Simulation summary

HfZrRh6 (P4/mmm) was studied in DFT (r2SCAN) (remark: metallic, and in good metals electrons carry most of the heat), where its electronic thermal conductivity by Wiedemann Franz at 300 K equals 64 W/(m K), its bulk over shear modulus equals 1.90, its longitudinal sound speed equals 5.73 km/s, its transverse sound speed equals 3.18 km/s, its mean sound speed equals 3.55 km/s, its Debye temperature equals 427 K and its minimum lattice thermal conductivity equals 1.1 W/(m K).

Within DFT (r2SCAN), SmCoC2 (Amm2) (remark: metallic, and in good metals electrons carry most of the heat) is found to have an electronic thermal conductivity by Wiedemann Franz at 300 K of 12 W/(m K), a bulk over shear modulus of 1.78, a longitudinal sound speed of 6.27 km/s, a transverse sound speed of 3.55 km/s, a mean sound speed of 3.95 km/s, a Debye temperature of 506 K and a minimum lattice thermal conductivity of 1.4 W/(m K).

MgZrBi (P4/nmm) was studied in DFT (r2SCAN) (remark: metallic, and in good metals electrons carry most of the heat), where its electronic thermal conductivity by Wiedemann Franz at 300 K equals 41 W/(m K), its bulk over shear modulus equals 1.78, its longitudinal sound speed equals 3.98 km/s, its transverse sound speed equals 2.26 km/s, its mean sound speed equals 2.51 km/s, its Debye temperature equals 257 K and its minimum lattice thermal conductivity equals 0.56 W/(m K).

La2MgZn3Al4 (P-4m2) was studied in DFT (r2SCAN) (remark: metallic, and in good metals electrons carry most of the heat), where its electronic thermal conductivity by Wiedemann Franz at 300 K equals 35 W/(m K), its bulk over shear modulus equals 1.49, its longitudinal sound speed equals 5.25 km/s, its transverse sound speed equals 3.13 km/s, its mean sound speed equals 3.46 km/s, its Debye temperature equals 375 K and its minimum lattice thermal conductivity equals 0.85 W/(m K).